First-principles data

We ran MACE-MPA-0 (machine-learned potential) on VMn2 (space group I4/mmm) and found that its cell volume V (Z = 2) is 71.42 Å³.
We ran r²SCAN+rVV10 on B11 ZrAg and found that its volume of the unit cell (Z = 2) is 79.00 Å³.
We ran rev-vdW-DF2 on MoReS2Se2 (space group P-6m2, No. 187) and found that its cell volume V is 116.3 Å³ and its number of atoms in the cell is 6.
We ran SevenNet-0 (machine-learned potential) on Li2HfWO6 (space group R3, No. 146) and found that its volume of the conventional unit cell (hexagonal axes) is 331.9 Å³ and its number of atoms in the cell is 30.
When Zn4Hg2Se4TeS (space group Cm, No. 8) is calculated with PET-MAD-S 1.6 (machine-learned potential), the unit cell volume (Z = 2) is 606.5 Å³.
We ran PET-OMat-S (machine-learned potential) on ZrMo3C2N2 (space group C2/m, No. 12) and found that its conventional cell volume (Z = 2) is 175.8 Å³.
We ran r²SCAN on Sc3S (space group Cmcm, No. 63) and found that its unit cell volume is 320.0 Å³, its number of formula units Z is 4 and its volume per atom is 20.00 Å³.
We ran r²SCAN on CaUF5 (space group P4/mmm, No. 123) and found that its conventional cell volume (7 atoms) is 88.13 Å³.
We ran GGA-PBE on Ge2BiSbTe5 (space group Cm) and found that its unit cell volume (Z = 2) is 600.8 Å³.
When TaPt (space group Pmma) is calculated with r²SCAN+D3(BJ)-ATM+SOC, the cell volume V is 64.25 Å³, the number of formula units Z is 2 and the volume per atom is 16.06 Å³.
When AgCN (space group R3m) is calculated with r²SCAN+D3(BJ) (remark: doubtful: it relaxed to a cell whose proportions differ from the given one's by over 8%), the cell volume (hexagonal axes) is 151.8 Å³ and the number of formula units Z is 3.
We ran PET-MAD-S 1.6 (machine-learned potential) on ordered Mg0.2Zn0.8S (space group I-4m2, No. 119) and found that its conventional cell volume is 403.2 Å³, its number of atoms in the cell is 20 and its volume per atom is 20.16 Å³.
When PaHO2 (space group P63/mmc, No. 194) is calculated with r²SCAN, the volume of the conventional unit cell is 83.68 Å³ and the number of formula units Z is 2.
We ran r²SCAN on delafossite silver aluminium oxide (space group R-3m, No. 166) and found that its unit cell volume (hexagonal axes, 12 atoms) is 132.0 Å³ and its volume per atom is 11.00 Å³.
We ran PET-OMat-S (machine-learned potential) on Mg2HgZnSe2S2 (space group C2, No. 5) and found that its volume of the unit cell is 399.9 Å³ and its number of formula units Z is 2.
When LaCuS2 (space group P3m1, No. 156) is calculated with GGA-PBEsol, the unit-cell volume is 87.05 Å³ and the number of formula units Z is 1.
We ran SevenNet-l3i5+D3(BJ) (machine-learned potential) on In6AlAs4Sb3 (space group Imm2, No. 44) and found that its volume of the conventional unit cell is 851.1 Å³ and its number of atoms in the cell is 28.
We ran PET-OMAD-S+D3(BJ) (machine-learned potential) on Sb8Se5STe6 (space group P1, No. 1) and found that its unit-cell volume is 539.4 Å³, its number of formula units Z is 1 and its volume per atom is 26.97 Å³.
We ran MACE-MPA-0 (machine-learned potential) on PbSnSeS (space group C2/m, No. 12) and found that its unit cell volume is 441.1 Å³ and its number of atoms in the cell is 16.
We ran GGA-PBEsol on B2 MgLi (space group Pm-3m, No. 221) and found that its unit cell volume is 39.90 Å³, its number of formula units Z is 1 and its volume per atom is 19.95 Å³.
When hexagonal yttrium monoaluminate (space group P63/mmc, No. 194) is calculated with revTPSS, the unit cell volume (Z = 2) is 118.6 Å³.
When NaLaRuH6 (space group F-43m) is calculated with WC, the unit cell volume is 376.8 Å³ and the number of formula units Z is 4.
We ran r²SCAN+rVV10 on C11H12N2O3S (space group P-1) and found that its volume of the unit cell is 543.5 Å³ and its number of formula units Z is 2.
We ran GGA-PBE on BGaP2 (space group P-4m2, No. 115) and found that its unit cell volume is 64.59 Å³ and its number of formula units Z is 1.